Simulation summary

r²SCAN+rVV10 run on Sr2ZrSe4 (Pbam) finished: average Bader volume of Sr = 19.5 Å3, average Bader volume of Zr = 13.9 Å3, average Bader volume of Se = 35.9 Å3
r²SCAN+rVV10 run on Fr(NH3)2NH2 (C2221) finished: average Bader volume of Fr = 38.1 Å3, average Bader volume of N = 19.0 Å3, average Bader volume of H = 4.4 Å3
r²SCAN run on orthorhombic Sr₃Rh₂O₇ (Ccce) finished: average Bader volume of Sr = 16.0 Å3, average Bader volume of Rh = 10.6 Å3, average Bader volume of O = 12.5 Å3
r²SCAN run on monoclinic YMg₂Au₂ (P2₁/m) finished: average Bader volume of Y = 16.4 Å3, average Bader volume of Mg = 7.5 Å3, average Bader volume of Au = 36.9 Å3
r²SCAN run on Ca3LaGa2 (Pmc21) finished: average Bader volume of Ca = 17.2 Å3, average Bader volume of La = 29.6 Å3, average Bader volume of Ga = 48.4 Å3
r²SCAN run on NbPd7 (I4/mmm) finished: average Bader volume of Nb = 12.4 Å3, average Bader volume of Pd = 15.5 Å3
r²SCAN+U run on tetragonal CaBiFe₂O₆ (I4mm) finished: average Bader volume of Ca = 12.5 Å3, average Bader volume of Bi = 17.7 Å3, average Bader volume of Fe = 6.9 Å3, average Bader volume of O = 12.3 Å3
r²SCAN run on tetragonal Y₃ScAg₂ (P4/mmm) finished: average Bader volume of Y = 20.5 Å3, average Bader volume of Sc = 28.4 Å3, average Bader volume of Ag = 31.4 Å3